DFT results

crystal & symmetry & theory & result \\
\hline
monoclinic K3Cr2VTe6 & C2/m & r2SCAN+rVV10 & absolute local spin moment on Cr including SOC 3.26 μ_B; absolute local spin moment on V including SOC 2.26 μ_B; absolute local spin moment on Te including SOC 0.15 μ_B; spin contribution to the total magnetic moment with SOC 8.17 μB per formula unit \\
tetragonal MnHf(AsO4)2 & I-4m2 & r2SCAN+U & absolute local spin moment on Mn including SOC 4.30 μ_B \\
orthorhombic AgMnTaS4 & Imma & r2SCAN meta-GGA & absolute local spin moment on Mn including SOC 4.13 μ_B \\
tetragonal Y2CoPt3Si4 & P-4m2 & r2SCAN meta-GGA & absolute local spin moment on Co including SOC 1.26 μ_B \\
monoclinic EuSn(PO4)2 & C2/m & r2SCAN meta-GGA & absolute local spin moment on Eu including SOC 6.76 μ_B; spin contribution to the total magnetic moment with SOC 6.96 μB per formula unit \\
triclinic Tl2CrUCl8 & P-1 & r2SCAN+U+rVV10 & absolute local spin moment on Cr including SOC 3.40 μ_B; absolute local spin moment on U including SOC 1.77 μ_B; spin contribution to the total magnetic moment with SOC 5.89 μB per formula unit \\
tetragonal CrSb2O2Se3 & I4/mmm & r2SCAN meta-GGA & absolute local spin moment on Cr including SOC 2.99 μ_B \\
tetragonal Ti4NiBi2 & I4/mcm & r2SCAN meta-GGA & absolute local spin moment on Ti including SOC 0.50 μ_B \\
CaBiMnO5 & P21/c & r2SCAN+U & absolute local spin moment on Mn including SOC 1.54 μ_B; spin contribution to the total magnetic moment with SOC 2.00 μB per formula unit \\
trigonal CaFeTeO6 & P312 & r2SCAN+U & absolute local spin moment on Fe including SOC 3.39 μ_B; spin contribution to the total magnetic moment with SOC 4.00 μB per formula unit \\
monoclinic RbFePuS3 & P21/m & r2SCAN+rVV10 & absolute local spin moment on Fe including SOC 3.22 μ_B; absolute local spin moment on Pu including SOC 4.39 μ_B; absolute local spin moment on S including SOC 0.12 μ_B; spin contribution to the total magnetic moment with SOC 0.86 μB per formula unit \\
monoclinic RbUI6 & C2/m & r2SCAN+rVV10 & absolute local spin moment on U including SOC 1.30 μ_B \\
monoclinic CuReCl6 & C2/m & r2SCAN+rVV10 & absolute local spin moment on Cu including SOC 0.44 μ_B; absolute local spin moment on Re including SOC 1.62 μ_B; spin contribution to the total magnetic moment with SOC 1.94 μB per formula unit \\
monoclinic KFeAuI5 & C2/c & r2SCAN+U+rVV10 & absolute local spin moment on Fe including SOC 3.77 μ_B \\
monoclinic Eu2GaI & P21/m & r2SCAN+rVV10 & absolute local spin moment on Eu including SOC 6.93 μ_B \\
triclinic Ni4Pt2Ge & P1 & r2SCAN meta-GGA & absolute local spin moment on Pt including SOC 0.15 μ_B; spin contribution to the total magnetic moment with SOC 2.29 μB per formula unit \\
monoclinic Sr3CoSb2O9 & C2/m & r2SCAN+U & absolute local spin moment on Co including SOC 2.60 μ_B \\
Hg-1223 (Hg1223) & - & r2SCAN meta-GGA & absolute local spin moment on Cu including SOC 0.47 μ_B \\
cubic Ba4SrPa3O12 & Im-3m & r2SCAN meta-GGA & absolute local spin moment on Pa including SOC 0.20 μ_B; spin contribution to the total magnetic moment with SOC 0.29 μB per formula unit \\
monoclinic Sr3CrSn2O9 & C2/m & r2SCAN+U & absolute local spin moment on Cr including SOC 1.68 μ_B \\
hexagonal plutonium(III) chloride & P63/m & r2SCAN meta-GGA & absolute local spin moment on Pu including SOC 4.63 μ_B; spin contribution to the total magnetic moment with SOC 4.85 μB per formula unit \\
KBaUCl6 & P-31c & r2SCAN+U & absolute local spin moment on U including SOC 2.61 μ_B; spin contribution to the total magnetic moment with SOC 2.90 μB per formula unit \\
cubic Fr2MoCl6 & Fm-3m & r2SCAN+U+rVV10 & absolute local spin moment on Mo including SOC 1.45 μ_B; spin contribution to the total magnetic moment with SOC 2.00 μB per formula unit \\
Tl2HgUBr6 & P1 & r2SCAN+U & absolute local spin moment on U including SOC 1.84 μ_B; spin contribution to the total magnetic moment with SOC 1.90 μB per formula unit \\